Simulation summary

compound	space group	theory	result
ZnCu2Sr2O2S2	No. 139	MACE-MPA-0 (machine-learned potential)	volume of the unit cell (Z = 2) 294.4 Å³
NbBi2NaO6	No. 99	PBE	cell volume V (Z = 1) 150.6 Å³
HoCe2K3S6	No. 12	r²SCAN+rVV10	unit cell volume 648.2 Å³; number of atoms in the cell 24; volume per atom 27.01 Å³
PtB	P-6m2	PBE	unit cell volume 23.58 Å³; number of formula units Z 1
Ti2W3Ta3	No. 71	r2SCAN	cell volume 269.6 Å³; number of atoms in the cell 16
Sb2Se3	No. 12	SevenNet-l3i5+D3(BJ) (machine-learned potential)	unit cell volume 520.3 Å³; number of formula units Z 4; volume per atom 26.01 Å³
ZnAl2Ba12	No. 87	HSE06	volume of the unit cell 1588 Å³; number of formula units Z 2
KNaAu2S2	Amm2	HSE06	unit cell volume 324.7 Å³; number of formula units Z 2; volume per atom 27.06 Å³
SrCa2WN4	Pmn21	r2SCAN	cell volume V 280.2 Å³; number of atoms in the cell 16
MnH2F4	No. 140	r²SCAN+U+rVV10	unit cell volume (Z = 4) 254.2 Å³
Co4LaCaAs4	No. 123	PBEsol	unit-cell volume 162.4 Å³; number of formula units Z 1
Nb2TiCN2	No. 107	r2SCAN	unit-cell volume 126.7 Å³; number of formula units Z 2
NiSr2O2ClI	No. 107	r2SCAN	volume of the unit cell (14 atoms) 290.4 Å³
W2NbB4	No. 71	r2SCAN	volume of the conventional unit cell (14 atoms) 137.8 Å³
BeZn3N2O	No. 123	r2SCAN	unit cell volume 70.81 Å³; number of atoms in the cell 7; volume per atom 10.12 Å³
K4GeP4S12	No. 15	r²SCAN+D3	volume of the conventional unit cell 2123 Å³; number of formula units Z 4; volume per atom 25.27 Å³